First-principles data

## Ti8C5 [R-3m]
r²SCAN results
unit cell volume (hexagonal axes, Z = 3): 482.0 Å³
volume per atom: 12.36 Å³

## ZnAg2C2O6 [P-3]
rev-vdW-DF2 results
unit cell volume (Z = 1): 133.7 Å³
volume per atom: 12.15 Å³

## Zn12AuPtSr2 [I4/mmm]
PET-OMAD-S (machine-learned potential) results
unit cell volume: 595.6 Å³
number of atoms in the cell: 32

## MnKCl4 [R-3]
r2SCAN+U results
unit cell volume (hexagonal axes): 1473 Å³
number of atoms in the cell: 54

## Ag3Au2 [R-3m]
LDA results
unit cell volume (hexagonal axes, 15 atoms): 245.7 Å³
volume per atom: 16.38 Å³

## In2CrBr4 [I4/mmm]
r2SCAN+U+rVV10 results
unit cell volume: 435.4 Å³
number of formula units Z: 2

## MgAl2Te4 [Pmm2]
r2SCAN+rVV10 results
unit cell volume (Z = 1): 226.2 Å³

## Zr2SrBaO6 [Fm-3m]
MACE-MPA-0 (machine-learned potential) results
unit cell volume: 604.1 Å³
number of formula units Z: 4

## Bi3CdN [Pm-3m]
TM results
unit cell volume: 119.6 Å³
number of formula units Z: 1

## SnIrHf [F-43m]
SCAN results
unit cell volume (Z = 4): 246.4 Å³
volume per atom: 20.53 Å³

## In2PAs [P-4m2]
PBEsol+D3 results
unit cell volume: 106.5 Å³
number of formula units Z: 1
volume per atom: 26.63 Å³

## SbInO3 [Pnma]
r²SCAN results
unit cell volume: 269.5 Å³
number of formula units Z: 4
volume per atom: 13.48 Å³

## Zr4Sc2N3S3 [C2/c]
r²SCAN results
unit cell volume: 707.5 Å³
number of atoms in the cell: 48

## BeSc [Cmcm]
r²SCAN results
unit cell volume (8 atoms): 133.7 Å³
volume per atom: 16.71 Å³

## C15 Ir2Sr
PET-OMat-S (machine-learned potential) results
unit cell volume: 465.8 Å³
number of formula units Z: 8

## PtIr4 [I4/m]
LDA results
unit cell volume (Z = 2): 140.3 Å³

## Th5AsS4 [Immm]
r²SCAN results
unit cell volume: 483.8 Å³
number of atoms in the cell: 20

## TiIn2CaO6 [R3]
MS-PBEl results
unit cell volume (hexagonal axes): 385.7 Å³
number of formula units Z: 3

## InB5P6 [Amm2]
GFN1-xTB (tight binding) results
unit cell volume (24 atoms): 421.1 Å³

## SnIn6 [C2/m]
PBEsol results
unit cell volume (14 atoms): 360.6 Å³

## Pt4Co5Lu [I4/mmm]
r²SCAN results
unit cell volume: 550.8 Å³
number of atoms in the cell: 40

## PbAgBa [Cmcm]
SevenNet-l3i5 (machine-learned potential) results
unit cell volume (12 atoms): 417.0 Å³
volume per atom: 34.75 Å³

## Cd2AgMg [Fm-3m]
LDA results
unit cell volume (16 atoms): 288.4 Å³
volume per atom: 18.02 Å³

## Ni7PdPtCo3 [Pmmm]
SevenNet-l3i5 (machine-learned potential) results
unit cell volume (12 atoms): 141.2 Å³